First-principles data

Compound  Symmetry  Method  Result
triclinic K₄PdP₂O₈  No. 2  r2SCAN+rVV10  unit cell volume (Z = 1) 240.2 Å³
orthorhombic W₂V  No. 69  r2SCAN  volume of the unit cell 180.5 Å³; number of formula units Z 4
cubic lanthanum aluminium oxide  -  PBE  unit-cell volume 55.34 Å³; number of formula units Z 1
Pd3Ni  I4/mmm  PBEsol  unit cell volume (8 atoms) 109.3 Å³